Simulation summary

At the r2SCAN+rVV10 level, CsRbNbCl6 (space group P-31c) shows a Nv at room temperature of 1.8e+20 cm⁻³, a splitting between the top valence band and the next same-spin band of 0.00 eV and a splitting between the highest spin-up and highest spin-down valence states of 2.47 eV.
According to r2SCAN+rVV10, C10H8Cl2CuN2 (space group C2/c) has a Nv at room temperature of 1.7e+20 cm⁻³, a splitting between the top valence band and the next same-spin band of 0.00 eV and a splitting between the highest spin-up and highest spin-down valence states of 0.29 eV.
According to r2SCAN, TlPuVO6 (space group C2) has a Nv at room temperature of 9.2e+20 cm⁻³, a splitting between the top valence band and the next same-spin band of 0.12 eV and a splitting between the highest spin-up and highest spin-down valence states of 0.14 eV.
According to r2SCAN+U+rVV10, RbNa2MnCl6 (space group P1) has a Nv at room temperature of 3.1e+20 cm⁻³, a splitting between the top valence band and the next same-spin band of 0.43 eV and a splitting between the highest spin-up and highest spin-down valence states of 0.44 eV.
At the r2SCAN+U+rVV10 level, Cs2CuMnBr6 (space group P4/nmm) shows a Nv at room temperature of 3.3e+19 cm⁻³, a splitting between the top valence band and the next same-spin band of 0.41 eV and a splitting between the highest spin-up and highest spin-down valence states of 0.47 eV.
According to r2SCAN+U+rVV10, RbCoAsCl6 (space group C2) has a Nv at room temperature of 2.4e+20 cm⁻³, a splitting between the top valence band and the next same-spin band of 0.56 eV and a splitting between the highest spin-up and highest spin-down valence states of 0.16 eV.
At the r2SCAN+rVV10 level, K2Ce2NpS6 (space group C2/m) shows a Nv at room temperature of 8.4e+20 cm⁻³, a splitting between the top valence band and the next same-spin band of 0.00 eV and a splitting between the highest spin-up and highest spin-down valence states of 1.96 eV.